Simulation summary

- HgZn2Se3 (Cc): r²SCAN+rVV10 and r²SCAN frequency of the most intense Raman mode 50 1/cm, percentage contribution of the strongest mode to the total integrated Raman intensity 33, Raman scattering efficiency of the most intense mode 860 ×10⁻⁹ per cm per sr, total Raman scattering efficiency 2600 ×10⁻⁹ per cm per sr, Tr(ε∞)/3 7.80
- LiGaSiO4 (Pna21): DFT (r2SCAN) frequency of the most intense Raman mode 542 1/cm, percentage contribution of the strongest mode to the total integrated Raman intensity 17, Raman scattering efficiency of the most intense mode 22 ×10⁻⁹ per cm per sr, total Raman scattering efficiency 120 ×10⁻⁹ per cm per sr, Tr(ε∞)/3 2.64
- La2O2(O2) (Amm2): DFT (r2SCAN) frequency of the most intense Raman mode 312 1/cm, percentage contribution of the strongest mode to the total integrated Raman intensity 31, Raman scattering efficiency of the most intense mode 160 ×10⁻⁹ per cm per sr, total Raman scattering efficiency 510 ×10⁻⁹ per cm per sr, Tr(ε∞)/3 4.09
- InAlSeS2 (Cmc21): r²SCAN+rVV10 and r²SCAN frequency of the most intense Raman mode 79 1/cm, percentage contribution of the strongest mode to the total integrated Raman intensity 19, Raman scattering efficiency of the most intense mode 820 ×10⁻⁹ per cm per sr, total Raman scattering efficiency 4400 ×10⁻⁹ per cm per sr, Tr(ε∞)/3 5.88